r2SCAN+rVV10 run on YAlSe3 (space group Pm) finished: average partial charge on yttrium by Bader partitioning = 1.94 e, average partial charge on aluminum by Bader partitioning = 2.23 e, average partial charge on selenium by Bader partitioning = -1.39 e
r2SCAN run on tetragonal AgIn4GaSe8 (space group P-42m, No. 111) finished: powder SHG coefficient = 37.5 pm/V, maximum second-order NLO coefficient d for co-polarized fundamental and SH waves = 51.3 pm/V, Miller's ratio = 0.159 pm/V
r2SCAN run on orthorhombic CoPdSi2 (space group Pmn2_1, No. 31), 2 + 2 superlattice finished: volume per atom = 13.1 Å^3/atom
r2SCAN run on cubic TiFeCo2 (space group Fm-3m, No. 225) finished: second-order elastic constant C11 = 291 GPa, second-order elastic constant C12 = 124 GPa, second-order elastic constant C44 = 121 GPa
r2SCAN+U shifted to the HSE06 gap run on monoclinic La2CuMnO6 (space group C2/m, No. 12) finished: direct absorption edge (α = 1 μm⁻¹) = 3.07 eV, theoretical blueshift of the absorption onset from the bandgap = 0.45 eV, direct absorption edge (α = 10 μm⁻¹) = 4.30 eV, optical absorption coefficient for vertical transitions at a wavelength of 589 nm = 0.00 per μm, ideal solar cell efficiency η (thickness L = 0.5 μm, direct absorption) = 3.2 %
r2SCAN+rVV10 with HSE06 band edges run on Nb4N5(100)/tetragonal GeO2(100) contact (remark: this method failed a lab check: a barrier's change between two metals on one substrate) finished: n-type barrier height = -0.32 eV, p-type barrier height = 4.07 eV
r2SCAN with HSE06 band edges run on akimotoite (MgSiO3), V_Si (remark: further charges may be stable) finished: PL FWHM (300 K, electron capture, initial charge -3) = 0.87 eV
LDA run on cubic IrPd7 (space group Fm-3m, No. 225) finished: volume per atom = 14.1 Å^3/atom
r2SCAN+U run on double perovskite La2NiRuO6 finished: valence band effective density of states Nv at 300 K = 1.2e+20 cm^-3, valence-band separation Ev1 − Ev2 within the VBM spin channel = 0.13 eV, energy offset to the valence-band maximum of the other spin channel = 0.52 eV
r2SCAN+rVV10 run on Fr3Rb2Br5 (space group C2/m) finished: average Bader volume of Fr = 45.7 Å^3, average Bader volume of Rb = 30.5 Å^3, average Bader volume of Br = 48.6 Å^3
r2SCAN+rVV10 run on tetragonal FrLiPo (space group P4/nmm, No. 129), at 300 K finished: wavenumber below which modes carry 50% of the heat in a polycrystal with 100 nm grains = 27 1/cm, wavenumber below which modes carry 90% of the heat in a polycrystal with 100 nm grains = 57 1/cm
r2SCAN run on rhombohedral La6Ce3N10 (space group R3m, No. 160) finished: net spin moment = 0.00 μ_B/atom